{"compound": "SnTi2S2Se4", "space_group": "C2, no. 5", "method": "HSE06+D3(BJ)", "atomic volume [Å^3/atom]": 21}
{"compound": "Zr3RuZn2", "space_group": "P-3m1, no. 164", "method": "GGA-PBEsol", "E_form [eV atom⁻¹]": -0.4}